Simulation summary

1. monoclinic Ca5Rh2 [C2/c, monoclinic]: DFT-r2SCAN mean Bader charge (Ca) 1.17 e, mean Bader charge (Rh) -2.92 e
2. CaCu2GeSi [I4mm]: DFT-r2SCAN mean Bader charge (Ca) 1.39 e, mean Bader charge (Cu) -0.21 e, mean Bader charge (Ge) -0.66 e, mean Bader charge (Si) -0.31 e
3. triclinic C23H22BrN3O3 [P1, triclinic]: r²SCAN+rVV10 mean Bader charge (C) 0.20 e, mean Bader charge (H) 0.08 e, mean Bader charge (O) -1.20 e, mean Bader charge (N) -0.91 e, mean Bader charge (Br) -0.10 e
4. PtAg2Au5 [Pbam]: DFT-r2SCAN mean Bader charge (Pt) -0.21 e, mean Bader charge (Ag) 0.31 e, mean Bader charge (Au) -0.08 e